Simulation summary

r2SCAN run on monoclinic Li2PbGeSe4 (space group Cm, #8) finished: mean electron mass = 0.39 m_e
r2SCAN+rVV10 run on rhombohedral NaLi2BiBr6 (space group R3, #146) finished: mean electron mass = 1.10 m_e